Sr₂IrSi₃ [Fmmm, no. 69], (010) surface plane, half a plane of Sr termination above IrSi₃ by DFT-r2SCAN -> γ_surf 1.12 J/m²
Sr₂Ni₂Si [R-3m, no. 166] by r2SCAN+rVV10 -> average Bader volume of Ni 18.4 Å^3, average Bader volume of Si 19.0 Å^3